First-principles data

Hole transport in BiScO<sub>3</sub> (bismuth scandate) (Pnma, no. 62) was studied in HSE06 + spin-orbit coupling, where its Seebeck coefficient (1e+18 cm⁻³ doping, 300 K) equals 696 uV/K, its Seebeck coefficient (1e+19 cm⁻³ doping, 300 K) equals 498 uV/K, its Seebeck coefficient (1e+20 cm⁻³ doping, 300 K) equals 302 uV/K and its Seebeck coefficient (1e+21 cm⁻³ doping, 300 K) equals 122 uV/K.
Within r2SCAN + spin-orbit coupling, electrons in the conduction band of La<sub>2</sub>NSeF (C2/m, no. 12) is found to have a Seebeck coefficient (1e+18 cm⁻³ doping, 300 K) of -558 uV/K, a Seebeck coefficient (1e+19 cm⁻³ doping, 300 K) of -362 uV/K and a Seebeck coefficient (1e+20 cm⁻³ doping, 300 K) of -180 uV/K.
Electrons in the conduction band of Zn<sub>5</sub>TeSe<sub>4</sub> (I-4m2, no. 119) was studied in r2SCAN + spin-orbit coupling, where its Seebeck coefficient (1e+18 cm⁻³ doping, 300 K) equals -230 uV/K, its Seebeck coefficient (1e+19 cm⁻³ doping, 300 K) equals -80 uV/K and its Seebeck coefficient (1e+20 cm⁻³ doping, 300 K) equals -23 uV/K.
Hole transport in C<sub>6</sub>H<sub>4</sub>BrCu<sub>2</sub>N<sub>5</sub> (Cc, no. 9) was studied in r2SCAN + spin-orbit coupling (remark: The undoped crystal's own electrons and holes change the coefficient by 10 μV/K or more up to 10¹⁸ per cm³ at 900 K, and the second set's often at heavier doping and lower temperature too. Those values hang on the gap, and on giving electrons and holes the same relaxation time. r2SCAN usually makes a gap too narrow), where its Seebeck coefficient (1e+18 cm⁻³ doping, 300 K) equals 674 uV/K, its Seebeck coefficient (1e+19 cm⁻³ doping, 300 K) equals 476 uV/K, its Seebeck coefficient (1e+20 cm⁻³ doping, 300 K) equals 278 uV/K and its Seebeck coefficient (1e+21 cm⁻³ doping, 300 K) equals 85 uV/K.
Within HSE06 + spin-orbit coupling, hole transport in Ca<sub>2</sub>Zr<sub>7</sub>O<sub>16</sub> (R-3, no. 148) is found to have a Seebeck coefficient (1e+18 cm⁻³ doping, 300 K) of 662 uV/K, a Seebeck coefficient (1e+19 cm⁻³ doping, 300 K) of 464 uV/K, a Seebeck coefficient (1e+20 cm⁻³ doping, 300 K) of 267 uV/K and a Seebeck coefficient (1e+21 cm⁻³ doping, 300 K) of 79 uV/K.
Hole transport in alpha'-strontium orthosilicate was studied in HSE06 + spin-orbit coupling, where its Seebeck coefficient (1e+18 cm⁻³ doping, 300 K) equals 655 uV/K, its Seebeck coefficient (1e+19 cm⁻³ doping, 300 K) equals 457 uV/K, its Seebeck coefficient (1e+20 cm⁻³ doping, 300 K) equals 270 uV/K and its Seebeck coefficient (1e+21 cm⁻³ doping, 300 K) equals 129 uV/K.
Hole transport in plumboselite (Pb<sub>3</sub>O<sub>2</sub>(SeO<sub>3</sub>)) was studied in r2SCAN + spin-orbit coupling, where its Seebeck coefficient (1e+18 cm⁻³ doping, 300 K) equals 615 uV/K, its Seebeck coefficient (1e+19 cm⁻³ doping, 300 K) equals 418 uV/K, its Seebeck coefficient (1e+20 cm⁻³ doping, 300 K) equals 230 uV/K and its Seebeck coefficient (1e+21 cm⁻³ doping, 300 K) equals 89 uV/K.
Hole transport in Mg<sub>2</sub>HgSe<sub>3</sub> (Cc, no. 9) was studied in HSE06 + spin-orbit coupling, where its Seebeck coefficient (1e+18 cm⁻³ doping, 300 K) equals 552 uV/K, its Seebeck coefficient (1e+19 cm⁻³ doping, 300 K) equals 357 uV/K, its Seebeck coefficient (1e+20 cm⁻³ doping, 300 K) equals 186 uV/K and its Seebeck coefficient (1e+21 cm⁻³ doping, 300 K) equals 60 uV/K.
Within HSE06 + spin-orbit coupling, hole transport in CsSrCl<sub>3</sub> (cesium strontium chloride) (P4/mbm, no. 127) is found to have a Seebeck coefficient (1e+18 cm⁻³ doping, 300 K) of 702 uV/K, a Seebeck coefficient (1e+19 cm⁻³ doping, 300 K) of 504 uV/K, a Seebeck coefficient (1e+20 cm⁻³ doping, 300 K) of 312 uV/K and a Seebeck coefficient (1e+21 cm⁻³ doping, 300 K) of 146 uV/K.
Electrons in the conduction band of SnSe<sub>3</sub> (P2<sub>1</sub>/m, no. 11) was studied in HSE06 + spin-orbit coupling, where its Seebeck coefficient (1e+18 cm⁻³ doping, 300 K) equals 11 uV/K, its Seebeck coefficient (1e+19 cm⁻³ doping, 300 K) equals 11 uV/K and its Seebeck coefficient (1e+21 cm⁻³ doping, 300 K) equals -34 uV/K.
Within HSE06 + spin-orbit coupling, electrons in ilmenite CdSnO3 (R-3) is found to have a Seebeck coefficient (1e+18 cm⁻³ doping, 300 K) of -303 uV/K, a Seebeck coefficient (1e+19 cm⁻³ doping, 300 K) of -127 uV/K and a Seebeck coefficient (1e+20 cm⁻³ doping, 300 K) of -33 uV/K.
Hole transport in La<sub>2</sub>Zr<sub>2</sub>O<sub>5</sub>Se<sub>2</sub> (I4/mmm, no. 139) was studied in HSE06 + spin-orbit coupling, where its Seebeck coefficient (1e+18 cm⁻³ doping, 300 K) equals 462 uV/K, its Seebeck coefficient (1e+19 cm⁻³ doping, 300 K) equals 264 uV/K, its Seebeck coefficient (1e+20 cm⁻³ doping, 300 K) equals 78 uV/K and its Seebeck coefficient (1e+21 cm⁻³ doping, 300 K) equals 27 uV/K.
Within r2SCAN + spin-orbit coupling, hole transport in Ca<sub>2</sub>(CN<sub>2</sub>)F<sub>2</sub> (P-3m1, no. 164) (remark: The holes are so heavy that they may hop rather than move in bands, which the calculation assumes) is found to have a Seebeck coefficient (1e+18 cm⁻³ doping, 300 K) of 780 uV/K, a Seebeck coefficient (1e+19 cm⁻³ doping, 300 K) of 581 uV/K, a Seebeck coefficient (1e+20 cm⁻³ doping, 300 K) of 383 uV/K and a Seebeck coefficient (1e+21 cm⁻³ doping, 300 K) of 188 uV/K.
Electrons in the conduction band of Mg<sub>3</sub>CdO<sub>4</sub> (Pmn2<sub>1</sub>, no. 31) was studied in r2SCAN + spin-orbit coupling, where its Seebeck coefficient (1e+18 cm⁻³ doping, 300 K) equals -354 uV/K, its Seebeck coefficient (1e+19 cm⁻³ doping, 300 K) equals -170 uV/K and its Seebeck coefficient (1e+20 cm⁻³ doping, 300 K) equals -49 uV/K.
Within r2SCAN + spin-orbit coupling, hole transport in RbScCr<sub>2</sub>O<sub>8</sub> (C2/m, no. 12) is found to have a Seebeck coefficient (1e+18 cm⁻³ doping, 300 K) of 683 uV/K, a Seebeck coefficient (1e+19 cm⁻³ doping, 300 K) of 485 uV/K, a Seebeck coefficient (1e+20 cm⁻³ doping, 300 K) of 289 uV/K and a Seebeck coefficient (1e+21 cm⁻³ doping, 300 K) of 109 uV/K.
Within HSE06 + spin-orbit coupling, electrons in the conduction band of Ag<sub>3</sub>In(AsO<sub>4</sub>)<sub>2</sub> (C2/m, no. 12) is found to have a Seebeck coefficient (1e+18 cm⁻³ doping, 300 K) of -346 uV/K, a Seebeck coefficient (1e+19 cm⁻³ doping, 300 K) of -162 uV/K and a Seebeck coefficient (1e+20 cm⁻³ doping, 300 K) of -45 uV/K.
Within r2SCAN + spin-orbit coupling, electrons in IrSbS4 (C2/m) (remark: The undoped crystal's own electrons and holes change the coefficient by 10 μV/K or more up to 10¹⁸ per cm³ at 900 K, and the second set's often at heavier doping and lower temperature too. Those values hang on the gap, and on giving electrons and holes the same relaxation time. r2SCAN usually makes a gap too narrow. HSE06 gives these bands a gap of 1.78 eV) is found to have a Seebeck coefficient (1e+18 cm⁻³ doping, 300 K) of -496 uV/K, a Seebeck coefficient (1e+19 cm⁻³ doping, 300 K) of -311 uV/K, a Seebeck coefficient (1e+20 cm⁻³ doping, 300 K) of -176 uV/K and a Seebeck coefficient (1e+21 cm⁻³ doping, 300 K) of -83 uV/K.
Within r2SCAN + spin-orbit coupling, electrons in La3(BO3)S3 (P-1) is found to have a Seebeck coefficient (1e+18 cm⁻³ doping, 300 K) of -502 uV/K, a Seebeck coefficient (1e+19 cm⁻³ doping, 300 K) of -304 uV/K, a Seebeck coefficient (1e+20 cm⁻³ doping, 300 K) of -112 uV/K and a Seebeck coefficient (1e+21 cm⁻³ doping, 300 K) of -14 uV/K.
Electrons in the conduction band of Sr<sub>2</sub>HfS<sub>4</sub> (Pbam, no. 55) was studied in HSE06 + spin-orbit coupling, where its Seebeck coefficient (1e+18 cm⁻³ doping, 300 K) equals -477 uV/K, its Seebeck coefficient (1e+19 cm⁻³ doping, 300 K) equals -283 uV/K, its Seebeck coefficient (1e+20 cm⁻³ doping, 300 K) equals -119 uV/K and its Seebeck coefficient (1e+21 cm⁻³ doping, 300 K) equals -43 uV/K.
Hole transport in Cs<sub>3</sub>(B<sub>12</sub>H<sub>12</sub>)Br (R-3m, no. 166) was studied in r2SCAN + spin-orbit coupling, where its Seebeck coefficient (1e+18 cm⁻³ doping, 300 K) equals 713 uV/K, its Seebeck coefficient (1e+19 cm⁻³ doping, 300 K) equals 515 uV/K, its Seebeck coefficient (1e+20 cm⁻³ doping, 300 K) equals 317 uV/K and its Seebeck coefficient (1e+21 cm⁻³ doping, 300 K) equals 125 uV/K.
Hole transport in AgCuZnGeTe<sub>4</sub> (I-4, no. 82) was studied in r2SCAN + spin-orbit coupling (remark: The undoped crystal's own electrons and holes change the coefficient by 10 μV/K or more up to 10²⁰ per cm³ at 300 K, up to 10²⁰ at 600 K and up to 10²⁰ at 900 K, and the second set's often at heavier doping and lower temperature too. Those values, of which some even have their sign reversed, hang on the overlap, and on giving electrons and holes the same relaxation time. r2SCAN can close a real gap. HSE06 gives these bands a gap of 0.19 eV), where its Seebeck coefficient (1e+18 cm⁻³ doping, 300 K) equals -6 uV/K, its Seebeck coefficient (1e+19 cm⁻³ doping, 300 K) equals -4 uV/K, its Seebeck coefficient (1e+20 cm⁻³ doping, 300 K) equals 18 uV/K and its Seebeck coefficient (1e+21 cm⁻³ doping, 300 K) equals 35 uV/K.
Within r2SCAN + spin-orbit coupling, electrons in HfNiSi (Pnma) (remark: The undoped crystal's own electrons and holes change the coefficient by 10 μV/K or more up to 10²¹ per cm³ at 300 K, up to 10²¹ at 600 K and up to 10²¹ at 900 K, and the second set's often at heavier doping and lower temperature too. Those values hang on the overlap, and on giving electrons and holes the same relaxation time. HSE06 gives these bands no gap) is found to have a Seebeck coefficient (1e+18 cm⁻³ doping, 300 K) of -44 uV/K, a Seebeck coefficient (1e+19 cm⁻³ doping, 300 K) of -45 uV/K, a Seebeck coefficient (1e+20 cm⁻³ doping, 300 K) of -53 uV/K and a Seebeck coefficient (1e+21 cm⁻³ doping, 300 K) of -65 uV/K.
Within HSE06 + spin-orbit coupling, electrons in YSc3O6 (P21/m) is found to have a Seebeck coefficient (1e+18 cm⁻³ doping, 300 K) of -492 uV/K, a Seebeck coefficient (1e+19 cm⁻³ doping, 300 K) of -296 uV/K and a Seebeck coefficient (1e+20 cm⁻³ doping, 300 K) of -122 uV/K.
Hole transport in CaMgS<sub>2</sub> (R-3m, no. 166) was studied in HSE06 + spin-orbit coupling, where its Seebeck coefficient (1e+18 cm⁻³ doping, 300 K) equals 468 uV/K, its Seebeck coefficient (1e+19 cm⁻³ doping, 300 K) equals 276 uV/K, its Seebeck coefficient (1e+20 cm⁻³ doping, 300 K) equals 130 uV/K and its Seebeck coefficient (1e+21 cm⁻³ doping, 300 K) equals 64 uV/K.
Within r2SCAN + spin-orbit coupling, electrons in the conduction band of Ag<sub>2</sub>MgTiSe<sub>4</sub> (I-4, no. 82) (remark: The undoped crystal's own electrons and holes change the coefficient by 10 μV/K or more up to 10¹⁸ per cm³ at 900 K, and the second set's often at heavier doping and lower temperature too. Those values hang on the gap, and on giving electrons and holes the same relaxation time. r2SCAN usually makes a gap too narrow. HSE06 gives these bands a gap of 2.02 eV) is found to have a Seebeck coefficient (1e+18 cm⁻³ doping, 300 K) of -610 uV/K, a Seebeck coefficient (1e+19 cm⁻³ doping, 300 K) of -413 uV/K, a Seebeck coefficient (1e+20 cm⁻³ doping, 300 K) of -227 uV/K and a Seebeck coefficient (1e+21 cm⁻³ doping, 300 K) of -73 uV/K.
Within r2SCAN + spin-orbit coupling, holes in RbLaO2 (R-3m) is found to have a Seebeck coefficient (1e+18 cm⁻³ doping, 300 K) of 686 uV/K, a Seebeck coefficient (1e+19 cm⁻³ doping, 300 K) of 488 uV/K, a Seebeck coefficient (1e+20 cm⁻³ doping, 300 K) of 298 uV/K and a Seebeck coefficient (1e+21 cm⁻³ doping, 300 K) of 148 uV/K.
Within r2SCAN + spin-orbit coupling, electrons in the conduction band of NaC<sub>3</sub>H<sub>2</sub>O<sub>3</sub>N<sub>3</sub>·H<sub>2</sub>O (P-1, no. 2) (remark: The electrons are so heavy that they may hop rather than move in bands, which the calculation assumes) is found to have a Seebeck coefficient (1e+18 cm⁻³ doping, 300 K) of -693 uV/K, a Seebeck coefficient (1e+19 cm⁻³ doping, 300 K) of -494 uV/K, a Seebeck coefficient (1e+20 cm⁻³ doping, 300 K) of -295 uV/K and a Seebeck coefficient (1e+21 cm⁻³ doping, 300 K) of -92 uV/K.
Within HSE06 + spin-orbit coupling, hole transport in Sr<sub>2</sub>(SeO<sub>4</sub>)F<sub>2</sub> (C2/c, no. 15) is found to have a Seebeck coefficient (1e+18 cm⁻³ doping, 300 K) of 669 uV/K, a Seebeck coefficient (1e+19 cm⁻³ doping, 300 K) of 470 uV/K, a Seebeck coefficient (1e+20 cm⁻³ doping, 300 K) of 272 uV/K and a Seebeck coefficient (1e+21 cm⁻³ doping, 300 K) of 84 uV/K.
Hole transport in Cs<sub>2</sub>Al<sub>2</sub>Si<sub>3</sub>O<sub>10</sub> (Fdd2, no. 43) was studied in r2SCAN + spin-orbit coupling, where its Seebeck coefficient (1e+18 cm⁻³ doping, 300 K) equals 682 uV/K, its Seebeck coefficient (1e+19 cm⁻³ doping, 300 K) equals 484 uV/K, its Seebeck coefficient (1e+20 cm⁻³ doping, 300 K) equals 288 uV/K and its Seebeck coefficient (1e+21 cm⁻³ doping, 300 K) equals 106 uV/K.
Within r2SCAN + spin-orbit coupling, hole transport in Ag<sub>2</sub>ZnIn<sub>2</sub>S<sub>5</sub> (Cm, no. 8) (remark: The undoped crystal's own electrons and holes change the coefficient by 10 μV/K or more up to 10¹⁸ per cm³ at 600 K and up to 10¹⁹ at 900 K, and the second set's often at heavier doping and lower temperature too. Those values, of which some even have their sign reversed, hang on the gap, and on giving electrons and holes the same relaxation time. r2SCAN usually makes a gap too narrow. HSE06 gives these bands a gap of 1.25 eV) is found to have a Seebeck coefficient (1e+18 cm⁻³ doping, 300 K) of 536 uV/K, a Seebeck coefficient (1e+19 cm⁻³ doping, 300 K) of 338 uV/K, a Seebeck coefficient (1e+20 cm⁻³ doping, 300 K) of 144 uV/K and a Seebeck coefficient (1e+21 cm⁻³ doping, 300 K) of 25 uV/K.
Within r2SCAN + spin-orbit coupling, hole transport in RhSiTe (P2<sub>1</sub>/c, no. 14) (remark: The undoped crystal's own electrons and holes change the coefficient by 10 μV/K or more up to 10¹⁸ per cm³ at 600 K and up to 10¹⁹ at 900 K, and the second set's often at heavier doping and lower temperature too. Those values hang on the gap, and on giving electrons and holes the same relaxation time. r2SCAN usually makes a gap too narrow. HSE06 gives these bands a gap of 0.95 eV) is found to have a Seebeck coefficient (1e+18 cm⁻³ doping, 300 K) of 550 uV/K, a Seebeck coefficient (1e+19 cm⁻³ doping, 300 K) of 354 uV/K, a Seebeck coefficient (1e+20 cm⁻³ doping, 300 K) of 173 uV/K and a Seebeck coefficient (1e+21 cm⁻³ doping, 300 K) of 63 uV/K.
Electrons in Ca2PN3 (Cmce) was studied in r2SCAN + spin-orbit coupling, where its Seebeck coefficient (1e+18 cm⁻³ doping, 300 K) equals -452 uV/K, its Seebeck coefficient (1e+19 cm⁻³ doping, 300 K) equals -260 uV/K, its Seebeck coefficient (1e+20 cm⁻³ doping, 300 K) equals -118 uV/K and its Seebeck coefficient (1e+21 cm⁻³ doping, 300 K) equals -58 uV/K.